Simulation summary

[LDA] TiNb2Mo3 (space group Cmmm): cell volume V (12 atoms) = 189.1 Å³, volume per atom = 15.76 Å³